First-principles data

TiWN2 in I41/amd / SevenNet-l3i5 (machine-learned potential) / cell volume V (16 atoms): 163.0 Å³
ScHfPb in P4/nmm / PET-MAD-S 1.6 (machine-learned potential) / unit-cell volume: 144.1 Å³ / number of atoms in the cell: 6
MgSnO3 in P21/m / r²SCAN+rVV10 / unit cell volume (10 atoms): 135.3 Å³ / volume per atom: 13.53 Å³
PdSnBi2 in Cmmm / r2SCAN / volume of the conventional unit cell (8 atoms): 218.6 Å³
LiAg2SbSe4 in P-42m / PBEsol / unit cell volume: 260.1 Å³ / number of formula units Z: 1
PdIn2Se4 in P-3m1 / r²SCAN+rVV10 / unit cell volume (7 atoms): 184.2 Å³
ordered PbS0.5Te0.5 in C2/m / r2SCAN / conventional cell volume: 244.1 Å³ / number of atoms in the cell: 8
clinopyroxene CaMgSi2O6 / PBE / volume of the conventional unit cell (40 atoms): 456.6 Å³
HfFe4Cu in F-43m / PET-OMat-S (machine-learned potential) / conventional cell volume (Z = 4): 308.6 Å³
Ta4W in I4/m / HSE12s / conventional cell volume: 176.4 Å³ / number of formula units Z: 2
Eu2Cu2In in Immm / PET-OMat-S (machine-learned potential) / conventional cell volume (10 atoms): 238.2 Å³
MnNbAs2 in P-3m1 / PBE / conventional cell volume: 67.51 Å³ / number of formula units Z: 1
TiSe in Pm-3m / r²SCAN+D3(BJ) / unit cell volume (2 atoms): 31.98 Å³
Sr2Pd2GeP in P-6m2 / PBEsol / volume of the unit cell: 135.9 Å³ / number of formula units Z: 1 / volume per atom: 22.65 Å³
chalcopyrite CuGaSe2 in I-42d / PBEsol+D3(BJ) / unit cell volume (16 atoms): 345.4 Å³
Ta2MnVPt4 in Cmmm / r2SCAN / unit cell volume: 243.0 Å³ / number of formula units Z: 2